Computed values

rhombohedral B4C / r²SCAN / electron Frohlich coupling: 0.148 / electron polaron binding: 18 meV / hole Frohlich coupling: 0.135 / hole polaron binding: 16 meV
SrNiTeO6 in P312 / r²SCAN+U / electron Frohlich coupling: 3.33 / electron polaron binding: 164 meV / electron polaron mass: 5.1 m_e / hole Frohlich coupling: 4.49 / hole polaron binding: 230 meV / hole polaron mass: 17 m_e
Cd(H2PO3)2·H2O in P-1 / r²SCAN+rVV10 and r²SCAN / electron Frohlich coupling: 4.63 / electron polaron binding: 280 meV / electron polaron mass: 5.3 m_e / hole Frohlich coupling: 7.16 / mean longitudinal polar phonon: 57 meV
Sr2CaO3 in P-3m1 / r²SCAN / electron Frohlich coupling: 2.49 / electron polaron binding: 159 meV / electron polaron mass: 0.92 m_e / hole Frohlich coupling: 4.21 / hole polaron binding: 276 meV / hole polaron mass: 4.1 m_e
Sr6CaHf(BO3)6 in R-3 / r²SCAN / electron Frohlich coupling: 3.94 / electron polaron binding: 222 meV / electron polaron mass: 2.3 m_e / mean longitudinal polar phonon: 53 meV
Y(CN2)F in P2_1/m / r²SCAN / electron Frohlich coupling: 3.13 / electron polaron binding: 197 meV / hole Frohlich coupling: 3.01 / hole polaron binding: 181 meV / mean longitudinal polar phonon: 60 meV
BaZn2(BO3)2 in P-1 / r²SCAN / electron Frohlich coupling: 3.71 / electron polaron binding: 151 meV / electron polaron mass: 1.2 m_e / hole Frohlich coupling: 10.2 / mean longitudinal polar phonon: 38 meV
Sr3WN4 in Pmn21 / r²SCAN / electron Frohlich coupling: 2.26 / electron polaron binding: 117 meV / electron polaron mass: 2.0 m_e / hole Frohlich coupling: 3.12 / hole polaron binding: 162 meV / hole polaron mass: 4.4 m_e
SrInAlS4 in Cmcm / r²SCAN+rVV10 and r²SCAN / electron Frohlich coupling: 1.50 / electron polaron binding: 44 meV / electron polaron mass: 0.39 m_e / hole Frohlich coupling: 3.43 / hole polaron binding: 112 meV / mean longitudinal polar phonon: 29 meV
rhombohedral perovskite KNbO3 / r²SCAN / electron Frohlich coupling: 2.28 / electron polaron binding: 208 meV / hole Frohlich coupling: 3.48 / hole polaron binding: 323 meV
Ga(SO4)F in P-1 / r²SCAN / electron Frohlich coupling: 2.65 / electron polaron binding: 181 meV / electron polaron mass: 1.0 m_e / mean longitudinal polar phonon: 66 meV
BiZrSbO6 in P-31c / r²SCAN / electron Frohlich coupling: 2.12 / electron polaron binding: 125 meV / electron polaron mass: 0.77 m_e / hole Frohlich coupling: 2.28 / hole polaron binding: 135 meV / hole polaron mass: 0.94 m_e
Sr5Bi2Te2S6 in P-3m1 / r²SCAN+rVV10 and r²SCAN / electron Frohlich coupling: 1.30 / electron polaron binding: 33 meV / hole Frohlich coupling: 3.40 / hole polaron binding: 88 meV / mean longitudinal polar phonon: 23 meV
Sr2SiTe2S2 in P2_1/m / r²SCAN+rVV10 and r²SCAN / electron Frohlich coupling: 1.76 / electron polaron binding: 36 meV / electron polaron mass: 0.57 m_e / hole Frohlich coupling: 1.78 / hole polaron binding: 38 meV / hole polaron mass: 0.74 m_e
AuSbS2 in C2/c / r²SCAN+rVV10 and r²SCAN / electron Frohlich coupling: 0.672 / electron polaron binding: 15 meV / electron polaron mass: 0.52 m_e / mean longitudinal polar phonon: 22 meV
Hg3ZrSe2Cl6 in P2_1/c / r²SCAN+rVV10 and r²SCAN / electron Frohlich coupling: 3.75 / electron polaron binding: 78 meV / electron polaron mass: 2.4 m_e / hole Frohlich coupling: 5.03 / hole polaron binding: 106 meV / mean longitudinal polar phonon: 20 meV
CaV2O6 in C2/m / r²SCAN / electron Frohlich coupling: 3.77 / electron polaron binding: 280 meV / electron polaron mass: 7.0 m_e / hole Frohlich coupling: 4.38 / hole polaron binding: 357 meV / mean longitudinal polar phonon: 73 meV
SiO2 in R-3 / r²SCAN / electron Frohlich coupling: 1.96 / electron polaron binding: 204 meV / electron polaron mass: 0.89 m_e / hole Frohlich coupling: 7.19 / mean longitudinal polar phonon: 102 meV
antimonselite (Sb2Se3) / r²SCAN+rVV10 and r²SCAN / electron Frohlich coupling: 1.06 / electron polaron binding: 18 meV / electron polaron mass: 0.48 m_e / hole Frohlich coupling: 1.30 / hole polaron binding: 23 meV / hole polaron mass: 0.85 m_e
CdZnTeSe in R3m / r²SCAN+rVV10 and r²SCAN / electron Frohlich coupling: 0.320 / electron polaron binding: 8.0 meV / electron polaron mass: 0.11 m_e / hole Frohlich coupling: 0.679 / hole polaron binding: 17 meV / hole polaron mass: 0.54 m_e
BaTeO3 in P21/m / r²SCAN / electron Frohlich coupling: 6.93 / hole Frohlich coupling: 6.94 / mean longitudinal polar phonon: 32 meV
Zr3Pd4Bi2Sb2 in I-42m / r²SCAN / electron Frohlich coupling: 0.132 / electron polaron binding: 3.2 meV / electron polaron mass: 0.55 m_e / hole Frohlich coupling: 0.179 / hole polaron binding: 4.3 meV / hole polaron mass: 0.89 m_e
LiSO3F in C2/m / r²SCAN+rVV10 and r²SCAN / electron Frohlich coupling: 2.54 / electron polaron binding: 189 meV / electron polaron mass: 1.1 m_e / hole Frohlich coupling: 8.77 / mean longitudinal polar phonon: 72 meV
NaSrP in P-62m / r²SCAN+rVV10 and r²SCAN / electron Frohlich coupling: 1.05 / electron polaron binding: 35 meV / electron polaron mass: 0.39 m_e / hole Frohlich coupling: 1.29 / hole polaron binding: 43 meV / hole polaron mass: 0.59 m_e